Simulation summary

| Crystal | Space group | System | Theory | Remark | Result |
|---|---|---|---|---|---|
| cubic ordered K0.25Li0.75 | No. 225 | - | PBEsol | - | density of states within about 0.4 eV of the Fermi level 0.584 states/eV per atom; shear modulus (Hill average) 0.97 GPa; Young's modulus (Hill average) 2.80 GPa; highest zone-centre vibration of the computed cell 205.2 cm⁻¹; Poisson's ratio (Hill average) 0.447 |
| Mo (molybdenum) | - | - | LDA | - | density of states within about 0.4 eV of the Fermi level 0.648 states/eV per atom |
| trigonal TaNbN | No. 156 | neutral N-site vacancy (V_N), supercell of 27 atoms | LDA | - | density of states within about 0.4 eV of the Fermi level 0.491 states/eV per atom |
| trigonal Y3Mg2Tl | No. 164 | - | LDA | - | density of states within about 0.4 eV of the Fermi level 0.868 states/eV per atom; shear modulus (Hill average) 28.44 GPa; Young's modulus (Hill average) 72.91 GPa; highest zone-centre vibration of the computed cell 236.1 cm⁻¹; energy of mixing from YTl and YMg in the Pm-3m structure -28.87 meV/atom; Poisson's ratio (Hill average) 0.282 |
| tetragonal ordered InNa0.5Li0.5O | No. 123 | SL with (m, n) = (2, 2) | PBE | doubtful: the k-mesh, or the interpolation on it, may be too coarse | density of states within about 0.4 eV of the Fermi level 0.198 states/eV per atom |
| C14 Laves phase NbFe2 | No. 194 | biaxially strained by -1.5% in the (0001) plane | PBE | doubtful | density of states within about 0.4 eV of the Fermi level 1.242 states/eV per atom; spin polarisation near the Fermi level 4.35 %; largest spin moment on one atom 1.016 μB |
| cubic ordered Si0.5Sn0.375Ge0.125 | No. 215 | neutral Sn self-interstitial (Sn_i), supercell of 32 atoms | r2SCAN | - | density of states within about 0.4 eV of the Fermi level 0.271 states/eV per atom |
| monoclinic CoPtSi2 | No. 6 | at 12 gigapascals | LDA | - | density of states within about 0.4 eV of the Fermi level 0.242 states/eV per atom |
| orthorhombic RuIr3O8 | No. 65 | F at the O position (F_O) (site 3 of 3), 12.5% F substitution | PBE | - | density of states within about 0.4 eV of the Fermi level 0.493 states/eV per atom |
| hexagonal ZrWN2 | No. 187 | - | PBEsol | - | density of states within about 0.4 eV of the Fermi level 0.378 states/eV per atom |
| rhombohedral Y2MgB6 | No. 166 | - | LDA | - | density of states within about 0.4 eV of the Fermi level 0.316 states/eV per atom |
| tetragonal BaPbNb2O6 | No. 123 | - | PBEsol | - | density of states within about 0.4 eV of the Fermi level 0.287 states/eV per atom |
| hexagonal WMo2ReS8 | No. 187 | - | PBEsol | - | density of states within about 0.4 eV of the Fermi level 0.245 states/eV per atom |
| Ta3Mo3N4 | P4mm | P substituting for N (site 3 of 4), 25% P | TPSS | - | density of states within about 0.4 eV of the Fermi level 0.440 states/eV per atom |
| tetragonal ordered Ta0.5Nb0.5C | No. 123 | - | PBE | doubtful | density of states within about 0.4 eV of the Fermi level 0.339 states/eV per atom |
| B2 TaW | - | - | r2SCAN | - | density of states within about 0.4 eV of the Fermi level 0.749 states/eV per atom; energy of mixing from W and Ta in the Im-3m structure -97.30 meV/atom |